r2SCAN gives Y₂HfS₅ (Pnma) a hole polaron coupling constant α of 1.0 and a Frohlich parameter (electron) of 1.1.